{"formula": "PbSe", "sg": "P4/nmm", "xc": "r²SCAN", "net spin moment [μB per atom]": 0.0}
{"formula": "BaSnO2", "sg": "C2/c", "xc": "HSE06", "calculated bandgap [eV]": 2.7}
{"formula": "PbPtO3", "sg": "Cmcm", "xc": "r²SCAN", "mass density [g/cm³]": 11.41, "decomposition energy (negative if stable) [meV/atom]": 40, "cohesive energy per atom [eV/atom]": 4.28}
{"formula": "InOCl", "sg": "Pmmn", "xc": "r2SCAN+rVV10, averaged at 300 K", "avg. mh* [mₑ]": 1.70}